crystal	symmetry	theory	bulk modulus B [GPa]
ordered La<sub>2</sub>In<sub>2</sub>Se<sub>0.5</sub>S<sub>0.5</sub>	C2/m	SevenNet-l3i5 (machine-learned potential)	47
ZrNiIrIn	F-43m	DFT-r2SCAN	179
C10H16Ag2I4N4	P-1	r2SCAN+rVV10	14
SrLaAl3O7	Cmm2	DFT-r2SCAN	119
C<sub>6</sub>H<sub>12</sub>FeN<sub>8</sub>O<sub>8</sub>	P-1	r2SCAN+rVV10	25
SrLaAg<sub>2</sub>Pb<sub>2</sub>	P-3m1	DFT-HSE06	43
TaNi<sub>6</sub>Zn	P-6m2	DFT-PBEsol	222
WRu	Pmma	PET-OMat-S (machine-learned potential)	282
Rb2HgSnTe4	I-42m	DFT-PBEsol	17
La<sub>4</sub>NiIr	C2/m	DFT-r2SCAN	24
MgNi<sub>3</sub>Ag<sub>2</sub>	P-3m1	DFT-PBEsol	141
YCuAl<sub>5</sub>	P4/mmm	HSEsol	87
La<sub>6</sub>Al<sub>2</sub>ON	Fm-3m	r2SCAN+rVV10	71
Zn2SnHfO6	R3	SevenNet-l3i5 (machine-learned potential)	164
MoAuZn	P4mm	DFT-HSE06	164
Hf<sub>4</sub>InGeC<sub>2</sub>	P-6m2	DFT-r2SCAN	150